Computed values

With GGA-PBE, we obtain for Pd2In3 (P-3m1) a cell volume of 105.3 Å³, a number of formula units Z of 1 and a volume per atom of 21.07 Å³. With r²SCAN+rVV10, we obtain for PbBAsS4 (P21) a unit cell volume of 316.5 Å³ and a number of formula units Z of 2. Calculations on TaRu2In intermetallic (Fm-3m) with r²SCAN+rVV10 yield a unit cell volume (Z = 4) of 251.3 Å³. Calculations on vanadium boride (VB4) (Immm) with GGA-PBEsol yield a unit cell volume of 77.16 Å³, a number of formula units Z of 2 and a volume per atom of 7.716 Å³. Calculations on tin germanide (SnGe3) (R3m) with GGA-PBEsol yield a volume of the conventional unit cell (hexagonal axes) of 616.8 Å³ and a number of atoms in the cell of 24. Calculations on TiV2Rh9 intermetallic (P-3m1) with GGA-PBEsol yield a unit cell volume (12 atoms) of 160.6 Å³. With GGA-PBEsol, we obtain for Ti4CrMoNi2 intermetallic (P4/mmm) a conventional cell volume (8 atoms) of 109.9 Å³. Calculations on Tl4In8Sn3Te19 (C2) with r²SCAN+rVV10 yield a unit cell volume (Z = 2) of 2472 Å³.